* V2RhS6 (C2/m, no. 12): r2SCAN+rVV10 mean interband ε2 from 800 to 2500 nm 12
* AuPt5Fe4 (P4/mmm, no. 123): DFT-r2SCAN mean interband ε2 from 800 to 2500 nm 26
* Rh2ZnB2 (I4/mmm): DFT-r2SCAN mean interband ε2 from 800 to 2500 nm 19